Crystal; Space group; Theory; Remark; Total magnetic moment [μB/formula unit]
rhombohedral Bi₄CaCuLa₃; R3m, no. 160; DFT-PBE; -; 0.00
tetragonal Fe₂PSiZr; I4mm, no. 107; DFT-r2SCAN; -; 0.00
trigonal silver hexacyanocobaltate(III); P-31m, no. 162; DFT-r2SCAN; -; 0.00
Heusler InNi₂Ti; -; revTPSS; -; 0.00
tetragonal As₂Ca₄S; I-42d, no. 122; DFT-HSE06; -; 0.00
orthorhombic AlCa₂O₅Sc; Pnma, no. 62; DFT-r2SCAN; -; 0.00
orthorhombic La₃Mg₄Zn₄; Immm, no. 71; DFT-r2SCAN; -; 0.00
orthorhombic Fe₄NiP; Cmcm, no. 63; DFT-r2SCAN; -; 10.69
tetragonal LuNaTe₂; I4₁/amd, no. 141; r²SCAN+rVV10; -; 0.00
Rb2AuSn; Cmcm; DFT-r2SCAN; -; 0.78
tetragonal IrO₆Os₂; P4₂/mnm, no. 136; DFT-PBEsol; -; 0.00
Sc2Sn3I8Br4; P2; r²SCAN+rVV10; -; 0.00
KCuSn2; Cmcm; DFT-r2SCAN; -; 0.00
Heusler AlHfNi₂; Fm-3m, no. 225; r²SCAN+rVV10; -; 0.00
tetragonal Fe₂NRh₂; P4/mmm, no. 123; DFT-PBEsol; another spin order may be lower; 6.69
orthorhombic Cl₂MnOSn; Cmcm, no. 63; r²SCAN+U+rVV10; -; 0.00
Aurivillius-phase barium bismuth tantalate; I4/mmm, no. 139; DFT-r2SCAN; -; 0.00
tetragonal AlCo₂Ir₂Ti₂Zn; P-4m2, no. 115; PBEsol+SOC; other calculations of this phase find no net moment; 1.02
trigonal IK₂LaO₆; P-31c, no. 163; DFT-r2SCAN; -; 0.00
rhombohedral Fe₆Hf₂Ni₃Zr; R-3m, no. 166; DFT-PBE; another spin order may be lower; 11.6
triclinic C₁₆H₂₀Br₆N₆O₂Re; P-1, no. 2; r²SCAN+rVV10; -; 3.00
rhombohedral C₂NbTi; R-3m, no. 166; DFT-r2SCAN; -; 0.00
trigonal CCl₂Gd₂; P3m1, no. 156; r²SCAN+rVV10; -; 0.00
IrCo3; Imm2; AM05; -; 5.09